{"formula": "HfCu2Te3", "sg": "C2/m", "case": "tellurium monovacancy, 4i, frac. coords. 0.42 0 0.64, growth conditions minimizing the defect's E_form", "xc": "r²SCAN with HSE06 band edges", "formation energy with Fermi level at valence band top (charge +2) [eV]": 2.27, "formation energy with Fermi level at valence band top (charge +1) [eV]": 2.66, "formation energy with Fermi level at valence band top (charge 0) [eV]": 2.83, "formation energy with Fermi level at valence band top (charge -1) [eV]": 3.80}
{"formula": "Mg2SrSb2", "sg": "P-3m1", "case": "hydrogen interstitial, at the chemical potential limit most favorable to the defect", "xc": "r²SCAN+rVV10 with HSE06 band edges", "formation energy with Fermi level at valence band top (charge +1) [eV]": 1.26, "formation energy with Fermi level at valence band top (charge -1) [eV]": 2.22}
{"formula": "BaYAuS3", "sg": "Cmcm", "case": "S vacancy, site 8f at 0 0.37 0.55, in the growth that favours it most", "xc": "r²SCAN with HSE06 band edges", "remark": "further charges may be stable; By its imaginary polar vibration the perfect crystal would distort at 0 K, and these numbers are for the undistorted form", "formation energy with Fermi level at valence band top (charge +2) [eV]": 0.40, "formation energy with Fermi level at valence band top (charge +1) [eV]": 1.15, "formation energy with Fermi level at valence band top (charge 0) [eV]": 1.60}
{"formula": "delafossite RhAgO2", "sg": "R-3m", "case": "rhodium on the silver site, at the chemical potential limit most favorable to the defect", "xc": "r²SCAN with HSE06 band edges", "remark": "further charges may be stable", "formation energy with Fermi level at valence band top (charge 0) [eV]": 1.54, "formation energy with Fermi level at valence band top (charge -1) [eV]": 2.96}
{"formula": "CuYSe2", "sg": "P2/m", "case": "copper self-interstitial, at the chemical potential limit most favorable to the defect", "xc": "r²SCAN with HSE06 band edges", "formation energy with Fermi level at valence band top (charge +1) [eV]": -0.30, "formation energy with Fermi level at valence band top (charge 0) [eV]": 1.28}
{"formula": "Ag3AsS4", "sg": "Pmn21", "case": "N on S's site, site 2a at 0 0.1 0.61, in the growth that favours it most", "xc": "r²SCAN with HSE06 band edges", "formation energy with Fermi level at valence band top (charge +2) [eV]": 3.76, "formation energy with Fermi level at valence band top (charge +1) [eV]": 3.82, "formation energy with Fermi level at valence band top (charge 0) [eV]": 3.56, "formation energy with Fermi level at valence band top (charge -1) [eV]": 4.23}
{"formula": "ScCuSrSe2S", "sg": "Cmcm", "case": "nitrogen dopant on a selenium site, at the chemical potential limit most favorable to the defect", "xc": "r²SCAN with HSE06 band edges", "remark": "further charges may be stable", "formation energy with Fermi level at valence band top (charge 0) [eV]": 3.04, "formation energy with Fermi level at valence band top (charge -1) [eV]": 3.18}
{"formula": "anatase (TiO2)", "case": "aluminum dopant on a titanium site, at the chemical potential limit most favorable to the defect", "xc": "r²SCAN with HSE06 band edges", "formation energy with Fermi level at valence band top (charge -1) [eV]": 2.57}
{"formula": "cubic La2O3", "sg": "Ia-3", "case": "nitrogen dopant on an oxygen site, at the chemical potential limit most favorable to the defect", "xc": "r²SCAN with HSE06 band edges", "formation energy with Fermi level at valence band top (charge +3) [eV]": -2.79, "formation energy with Fermi level at valence band top (charge +2) [eV]": -1.76, "formation energy with Fermi level at valence band top (charge 0) [eV]": 1.65, "formation energy with Fermi level at valence band top (charge -1) [eV]": 3.85}
{"formula": "Sn3TeSe8", "sg": "R-3m", "case": "antimony dopant on a tin site, at the chemical potential limit most favorable to the defect", "xc": "r²SCAN+rVV10 with HSE06 band edges", "formation energy with Fermi level at valence band top (charge +1) [eV]": 0.08, "formation energy with Fermi level at valence band top (charge 0) [eV]": 0.22, "formation energy with Fermi level at valence band top (charge -1) [eV]": 0.47}
{"formula": "Al3ScC3", "sg": "P6_3/mmc", "case": "carbon monovacancy, 4f (1/3, 2/3, z) with z = 0.09, growth limit where the defect's ΔH_f is lowest", "xc": "r²SCAN with HSE06 band edges", "remark": "further charges may be stable", "formation energy with Fermi level at valence band top (charge +2) [eV]": 0.00, "formation energy with Fermi level at valence band top (charge +1) [eV]": 0.74, "formation energy with Fermi level at valence band top (charge 0) [eV]": 1.48}
{"formula": "β-Li3BN2", "case": "hydrogen interstitial, at the chemical potential limit most favorable to the defect", "xc": "r²SCAN with HSE06 band edges", "formation energy with Fermi level at valence band top (charge +1) [eV]": -0.70, "formation energy with Fermi level at valence band top (charge 0) [eV]": 2.81, "formation energy with Fermi level at valence band top (charge -1) [eV]": 4.67}
{"formula": "La3GaO6", "sg": "Cmc21", "case": "N on O's site, site 4a at 0 0.45 0.7, in the growth that favours it most", "xc": "r²SCAN with HSE06 band edges", "formation energy with Fermi level at valence band top (charge +3) [eV]": -2.48, "formation energy with Fermi level at valence band top (charge +2) [eV]": -1.19, "formation energy with Fermi level at valence band top (charge 0) [eV]": 2.24, "formation energy with Fermi level at valence band top (charge -1) [eV]": 4.60}
{"formula": "Ag3NbS4", "sg": "P-43m", "case": "Ni on Nb's site, in the growth that favours it most", "xc": "r²SCAN+rVV10 with HSE06 band edges", "remark": "further charges may be stable", "formation energy with Fermi level at valence band top (charge +1) [eV]": 2.45, "formation energy with Fermi level at valence band top (charge 0) [eV]": 2.63, "formation energy with Fermi level at valence band top (charge -1) [eV]": 3.65, "formation energy with Fermi level at valence band top (charge -2) [eV]": 5.56, "formation energy with Fermi level at valence band top (charge -3) [eV]": 8.17}
{"formula": "CuAg2AsO4", "sg": "P1", "case": "copper on the arsenic site, at the chemical potential limit most favorable to the defect", "xc": "r²SCAN with HSE06 band edges", "remark": "further charges may be stable", "formation energy with Fermi level at valence band top (charge -1) [eV]": 4.15, "formation energy with Fermi level at valence band top (charge -2) [eV]": 5.72}
{"formula": "PdSO4", "sg": "C2/c", "case": "hydrogen interstitial, at the chemical potential limit most favorable to the defect", "xc": "r²SCAN with HSE06 band edges", "formation energy with Fermi level at valence band top (charge +1) [eV]": -0.18, "formation energy with Fermi level at valence band top (charge 0) [eV]": 1.78, "formation energy with Fermi level at valence band top (charge -1) [eV]": 4.46}
{"formula": "MgSnN2", "sg": "I-42d", "case": "interstitial H, in the growth that favours it most", "xc": "r²SCAN with HSE06 band edges", "formation energy with Fermi level at valence band top (charge +1) [eV]": -0.74, "formation energy with Fermi level at valence band top (charge 0) [eV]": 1.41}
{"formula": "TaMg2N3", "sg": "C2/m", "case": "hydrogen interstitial, at the chemical potential limit most favorable to the defect", "xc": "r²SCAN with HSE06 band edges", "formation energy with Fermi level at valence band top (charge +1) [eV]": -0.19, "formation energy with Fermi level at valence band top (charge 0) [eV]": 1.94}
{"formula": "CuAu-ordered AlCuS2", "case": "nitrogen dopant on a sulfur site, at the chemical potential limit most favorable to the defect", "xc": "r²SCAN with HSE06 band edges", "remark": "further charges may be stable", "formation energy with Fermi level at valence band top (charge 0) [eV]": 1.89, "formation energy with Fermi level at valence band top (charge -1) [eV]": 2.72}
{"formula": "In2Ba4Te2Se5", "sg": "P4/mbm", "case": "nickel dopant on an indium site, at the chemical potential limit most favorable to the defect", "xc": "r²SCAN+rVV10 with HSE06 band edges", "formation energy with Fermi level at valence band top (charge -3) [eV]": 6.95}
{"formula": "B-Ta2O5", "sg": "C2/c", "case": "Ir on Ta's site, in the growth that favours it most", "xc": "r²SCAN with HSE06 band edges", "formation energy with Fermi level at valence band top (charge -4) [eV]": 16.85}
{"formula": "CdRb2Cl4", "sg": "I4/mmm", "case": "chlorine self-interstitial, at the chemical potential limit most favorable to the defect", "xc": "r²SCAN+rVV10 with HSE06 band edges", "formation energy with Fermi level at valence band top (charge +1) [eV]": 0.34, "formation energy with Fermi level at valence band top (charge 0) [eV]": 1.58, "formation energy with Fermi level at valence band top (charge -1) [eV]": 3.08}
{"formula": "NiAs-type MgTe", "sg": "P6_3/mmc", "case": "lithium dopant on a magnesium site, at the chemical potential limit most favorable to the defect", "xc": "r²SCAN+rVV10 with HSE06 band edges", "formation energy with Fermi level at valence band top (charge 0) [eV]": 0.78, "formation energy with Fermi level at valence band top (charge -1) [eV]": 0.80}
{"formula": "stannite Cu2HgGeS4", "sg": "I-42m", "case": "Ge vacancy, in the growth that favours it most", "xc": "r²SCAN with HSE06 band edges", "remark": "further charges may be stable", "formation energy with Fermi level at valence band top (charge -4) [eV]": 7.36}
{"formula": "HgLiCsTe2", "sg": "I-4m2", "case": "tellurium self-interstitial, at the chemical potential limit most favorable to the defect", "xc": "r²SCAN+rVV10 with HSE06 band edges", "formation energy with Fermi level at valence band top (charge -2) [eV]": 5.23}
{"formula": "WSr3O6", "sg": "R-3", "case": "lithium dopant on a strontium site, at the chemical potential limit most favorable to the defect", "xc": "r²SCAN with HSE06 band edges", "formation energy with Fermi level at valence band top (charge +1) [eV]": 1.48, "formation energy with Fermi level at valence band top (charge 0) [eV]": 1.65, "formation energy with Fermi level at valence band top (charge -1) [eV]": 3.25}
{"formula": "AlGaCu2Se2S2", "sg": "C2", "case": "silicon dopant on an aluminum site, at the chemical potential limit most favorable to the defect", "xc": "r²SCAN with HSE06 band edges", "remark": "further charges may be stable", "formation energy with Fermi level at valence band top (charge +1) [eV]": -0.49, "formation energy with Fermi level at valence band top (charge 0) [eV]": 1.55, "formation energy with Fermi level at valence band top (charge -1) [eV]": 3.54}
{"formula": "CaHfTi2O7", "sg": "P-1", "case": "Al on Ti's site, site 2i at 0.37 0.13 0.75, in the growth that favours it most", "xc": "r²SCAN with HSE06 band edges", "formation energy with Fermi level at valence band top (charge -1) [eV]": 2.28}
{"formula": "Al2TeSe2", "sg": "I41md", "case": "interstitial H, in the growth that favours it most", "xc": "r²SCAN+rVV10 with HSE06 band edges", "formation energy with Fermi level at valence band top (charge +1) [eV]": 0.35, "formation energy with Fermi level at valence band top (charge -1) [eV]": 3.13}
{"formula": "CdCsP3O9", "sg": "Pnma", "case": "hydrogen interstitial, at the chemical potential limit most favorable to the defect", "xc": "r²SCAN with HSE06 band edges", "formation energy with Fermi level at valence band top (charge +1) [eV]": -2.01, "formation energy with Fermi level at valence band top (charge -1) [eV]": 5.70}
{"formula": "PtSiSb", "sg": "Pbca", "case": "oxygen dopant on an antimony site, at the chemical potential limit most favorable to the defect", "xc": "r²SCAN with HSE06 band edges", "formation energy with Fermi level at valence band top (charge +1) [eV]": 4.58, "formation energy with Fermi level at valence band top (charge 0) [eV]": 4.21, "formation energy with Fermi level at valence band top (charge -1) [eV]": 4.29, "formation energy with Fermi level at valence band top (charge -2) [eV]": 4.86, "formation energy with Fermi level at valence band top (charge -3) [eV]": 5.83}
{"formula": "LaAsO4", "sg": "I41/a", "case": "As vacancy, in the growth that favours it most", "xc": "r²SCAN with HSE06 band edges", "remark": "further charges may be stable", "formation energy with Fermi level at valence band top (charge -3) [eV]": 15.48, "formation energy with Fermi level at valence band top (charge -4) [eV]": 19.08, "formation energy with Fermi level at valence band top (charge -5) [eV]": 21.91}